Compound  Symmetry  System  Method  Result  lab value
Fe1 Pd1 Sb2 Ti2  I-42d  -  r²SCAN  elastic constant (C11) 186 GPa; elastic constant (C12) 72.4 GPa; elastic constant (C13) 62.5 GPa; elastic constant (C33) 188 GPa; elastic constant (C44) 64.8 GPa; elastic constant (C66) 58.0 GPa  -
Co1 Ti1  Pm-3m  uniaxial [111] strain of -3.6%  LDA (VWN)  computed band gap 0.00 eV  unstrained Co1 Ti1 (Pm-3m): band gap 0 eV (a metal, no gap)